- Fe3IrSi4 (R3), Al atom occupying a Si lattice site (Al_Si) (next to 6 Fe, 1 Ir and 6 Si), substituted fraction x = 1/16: r2SCAN (remark: doubtful: the cells may differ in a second way, such as a distortion that only some of them made, so their differences needn't come from the stated change) largest spin moment on one atom 1.552 μB
- Sn2Ti (Fddd): r2SCAN states at Fermi level with spin-orbit coupling 0.67 per eV per atom
- Ta2Si(101) with a Cu(001) overlayer: r2SCAN+rVV10 work of separation 3.90 J/m², work of adhesion (at most twice the metal's surface energy) 3.90 J/m², contact angle 21 degrees, spacing 1.75 Å
- EuPdAl4Si2 (P4/mmm): r2SCAN field gradient Vzz (Eu) 4.49 ×10²¹ V/m², field gradient's asymmetry (Eu) 0.00, quadrupole coupling size (Eu) 98.1 MHz, highest NQR line (Eu) 29.4 MHz, field gradient Vzz (Pd) 1.47 ×10²¹ V/m², field gradient's asymmetry (Pd) 0.00